First-principles data

At the evGW0 from r²SCAN level, tetragonal LiAl₂AsS₂ in I4̄m2, no. 119 shows a smallest direct gap from eigenvalue self-consistent GW0 of 3.68 eV.